DFT results

MgNa4Si2Se6 [C2] / DFT-r2SCAN / rms vibrational amplitude of Na in the a direction at 298 K: 0.153 Å / rms displacement of Na along the b axis at 298 K: 0.157 Å / root-mean-square displacement of sodium along the c axis at 298 K: 0.154 Å / rms vibrational amplitude of Mg in the a direction at 298 K: 0.120 Å / rms displacement of Mg along the b axis at 298 K: 0.118 Å / root-mean-square displacement of magnesium along the c axis at 298 K: 0.130 Å
Sb4Te3 [R-3m] / r2SCAN+rVV10 / root-mean-square displacement of antimony along the c axis at 298 K: 0.141 Å / root-mean-square displacement of antimony perpendicular to the c axis at 298 K: 0.108 Å / root-mean-square displacement of tellurium along the c axis at 298 K: 0.119 Å / root-mean-square displacement of tellurium perpendicular to the c axis at 298 K: 0.100 Å
double perovskite NbLa2LiO6 / DFT-r2SCAN / rms vibrational amplitude of Nb in the a direction at 298 K: 0.069 Å / rms displacement of Nb along the b axis at 298 K: 0.071 Å / root-mean-square displacement of niobium along the c axis at 298 K: 0.068 Å / rms vibrational amplitude of O in the a direction at 298 K: 0.091 Å / rms displacement of O along the b axis at 298 K: 0.093 Å / root-mean-square displacement of oxygen along the c axis at 298 K: 0.091 Å
PdZnSrF6 [P312] / DFT-r2SCAN / root-mean-square displacement of strontium along the c axis at 298 K: 0.089 Å / root-mean-square displacement of strontium perpendicular to the c axis at 298 K: 0.105 Å / root-mean-square displacement of zinc along the c axis at 298 K: 0.120 Å / root-mean-square displacement of zinc perpendicular to the c axis at 298 K: 0.096 Å / root-mean-square displacement of palladium along the c axis at 298 K: 0.110 Å / root-mean-square displacement of palladium perpendicular to the c axis at 298 K: 0.092 Å
Bi2K2RbCs3 [P3m1] / r2SCAN+rVV10 / root-mean-square displacement of bismuth along the c axis at 298 K: 0.171 Å / root-mean-square displacement of bismuth perpendicular to the c axis at 298 K: 0.159 Å
Cu4Sc3Si4 [Immm] / DFT-r2SCAN / rms vibrational amplitude of Sc in the a direction at 298 K: 0.069 Å / rms displacement of Sc along the b axis at 298 K: 0.080 Å / root-mean-square displacement of scandium along the c axis at 298 K: 0.067 Å / rms vibrational amplitude of Cu in the a direction at 298 K: 0.084 Å / rms displacement of Cu along the b axis at 298 K: 0.072 Å / root-mean-square displacement of copper along the c axis at 298 K: 0.091 Å
1T-Gd2CCl2 [P-3m1] / r2SCAN+rVV10 / root-mean-square displacement of gadolinium along the c axis at 298 K: 0.088 Å / root-mean-square displacement of carbon along the c axis at 298 K: 0.098 Å / root-mean-square displacement of carbon perpendicular to the c axis at 298 K: 0.096 Å / root-mean-square displacement of chlorine along the c axis at 298 K: 0.096 Å / root-mean-square displacement of chlorine perpendicular to the c axis at 298 K: 0.106 Å
orthorhombic perovskite ZrCaO3 / DFT-r2SCAN / rms vibrational amplitude of O in the a direction at 298 K: 0.083 Å / rms displacement of O along the b axis at 298 K: 0.089 Å / root-mean-square displacement of oxygen along the c axis at 298 K: 0.083 Å
CoNb2S6 [P-1] / r2SCAN+rVV10 / rms vibrational amplitude of S in the a direction at 298 K: 0.100 Å / rms displacement of S along the b axis at 298 K: 0.089 Å / root-mean-square displacement of sulfur along the c axis at 298 K: 0.085 Å
U2CoS5 [C2/c] / DFT-r2SCAN / rms vibrational amplitude of S in the a direction at 298 K: 0.092 Å / rms displacement of S along the b axis at 298 K: 0.095 Å / root-mean-square displacement of sulfur along the c axis at 298 K: 0.092 Å
UBa2Na2O2S4 [P-1] / DFT-r2SCAN / rms vibrational amplitude of Na in the a direction at 298 K: 0.225 Å / rms displacement of Na along the b axis at 298 K: 0.121 Å / root-mean-square displacement of sodium along the c axis at 298 K: 0.142 Å / rms vibrational amplitude of Ba in the a direction at 298 K: 0.101 Å / rms displacement of Ba along the b axis at 298 K: 0.117 Å / root-mean-square displacement of barium along the c axis at 298 K: 0.106 Å
PdMnAgO4 [Imma] / r2SCAN+U / rms vibrational amplitude of Pd in the a direction at 298 K: 0.077 Å / rms displacement of Pd along the b axis at 298 K: 0.061 Å / root-mean-square displacement of palladium along the c axis at 298 K: 0.068 Å / rms vibrational amplitude of O in the a direction at 298 K: 0.090 Å / rms displacement of O along the b axis at 298 K: 0.081 Å / root-mean-square displacement of oxygen along the c axis at 298 K: 0.088 Å
magnesiotaaffeite-2N'2S (Al8BeMg3O16) / DFT-r2SCAN / root-mean-square displacement of magnesium along the c axis at 298 K: 0.064 Å / root-mean-square displacement of magnesium perpendicular to the c axis at 298 K: 0.063 Å / root-mean-square displacement of beryllium along the c axis at 298 K: 0.060 Å / root-mean-square displacement of beryllium perpendicular to the c axis at 298 K: 0.071 Å / root-mean-square displacement of aluminum along the c axis at 298 K: 0.057 Å / root-mean-square displacement of aluminum perpendicular to the c axis at 298 K: 0.056 Å
Ga2LiKCs4F12 [R-3m] / DFT-r2SCAN / root-mean-square displacement of cesium along the c axis at 298 K: 0.151 Å / root-mean-square displacement of cesium perpendicular to the c axis at 298 K: 0.131 Å / root-mean-square displacement of potassium along the c axis at 298 K: 0.110 Å / root-mean-square displacement of potassium perpendicular to the c axis at 298 K: 0.112 Å / root-mean-square displacement of lithium along the c axis at 298 K: 0.114 Å / root-mean-square displacement of lithium perpendicular to the c axis at 298 K: 0.155 Å
HfLa2SrO6 [R3] / DFT-r2SCAN / root-mean-square displacement of oxygen along the c axis at 298 K: 0.102 Å / root-mean-square displacement of oxygen perpendicular to the c axis at 298 K: 0.090 Å
LaSiF7 [P2_1/c] / DFT-r2SCAN / rms vibrational amplitude of F in the a direction at 298 K: 0.122 Å / rms displacement of F along the b axis at 298 K: 0.132 Å / root-mean-square displacement of fluorine along the c axis at 298 K: 0.117 Å
CrInLa3S7 [P1] / DFT-r2SCAN / rms vibrational amplitude of Cr in the a direction at 298 K: 0.113 Å / rms displacement of Cr along the b axis at 298 K: 0.098 Å / root-mean-square displacement of chromium along the c axis at 298 K: 0.100 Å / rms vibrational amplitude of S in the a direction at 298 K: 0.111 Å / rms displacement of S along the b axis at 298 K: 0.100 Å / root-mean-square displacement of sulfur along the c axis at 298 K: 0.100 Å
In2CuPS2 [I-4m2] / DFT-r2SCAN / root-mean-square displacement of sulfur along the c axis at 298 K: 0.098 Å / root-mean-square displacement of sulfur perpendicular to the c axis at 298 K: 0.097 Å
NbS2Cl2 [C2/m] / r2SCAN+rVV10 / rms vibrational amplitude of Cl in the a direction at 298 K: 0.103 Å / rms displacement of Cl along the b axis at 298 K: 0.105 Å / root-mean-square displacement of chlorine along the c axis at 298 K: 0.111 Å
RuLaSi2 [P2_1/m] / DFT-r2SCAN / rms vibrational amplitude of La in the a direction at 298 K: 0.077 Å / rms displacement of La along the b axis at 298 K: 0.073 Å / root-mean-square displacement of lanthanum along the c axis at 298 K: 0.064 Å / rms vibrational amplitude of Ru in the a direction at 298 K: 0.059 Å / rms displacement of Ru along the b axis at 298 K: 0.068 Å / root-mean-square displacement of ruthenium along the c axis at 298 K: 0.062 Å
Ir3S8 [R-3] / DFT-r2SCAN / root-mean-square displacement of iridium along the c axis at 298 K: 0.056 Å / root-mean-square displacement of iridium perpendicular to the c axis at 298 K: 0.051 Å / root-mean-square displacement of sulfur along the c axis at 298 K: 0.069 Å / root-mean-square displacement of sulfur perpendicular to the c axis at 298 K: 0.063 Å
BaMoB2O6 [P-1] / r2SCAN+U / rms vibrational amplitude of B in the a direction at 298 K: 0.079 Å / rms displacement of B along the b axis at 298 K: 0.078 Å / root-mean-square displacement of boron along the c axis at 298 K: 0.096 Å / rms vibrational amplitude of O in the a direction at 298 K: 0.101 Å / rms displacement of O along the b axis at 298 K: 0.102 Å / root-mean-square displacement of oxygen along the c axis at 298 K: 0.128 Å
RhGaSr3O6 [R-3c] / DFT-r2SCAN / root-mean-square displacement of strontium along the c axis at 298 K: 0.080 Å / root-mean-square displacement of strontium perpendicular to the c axis at 298 K: 0.072 Å / root-mean-square displacement of gallium along the c axis at 298 K: 0.063 Å / root-mean-square displacement of gallium perpendicular to the c axis at 298 K: 0.071 Å / root-mean-square displacement of rhodium along the c axis at 298 K: 0.052 Å / root-mean-square displacement of rhodium perpendicular to the c axis at 298 K: 0.057 Å
MoHf2Ba3O9 [C2/m] / r2SCAN+U / rms vibrational amplitude of Ba in the a direction at 298 K: 0.078 Å / rms displacement of Ba along the b axis at 298 K: 0.078 Å / root-mean-square displacement of barium along the c axis at 298 K: 0.078 Å / rms vibrational amplitude of Hf in the a direction at 298 K: 0.052 Å / rms displacement of Hf along the b axis at 298 K: 0.052 Å / root-mean-square displacement of hafnium along the c axis at 298 K: 0.052 Å
IrRuO4 [Cmmm] / DFT-r2SCAN / rms vibrational amplitude of O in the a direction at 298 K: 0.065 Å / rms displacement of O along the b axis at 298 K: 0.067 Å / root-mean-square displacement of oxygen along the c axis at 298 K: 0.055 Å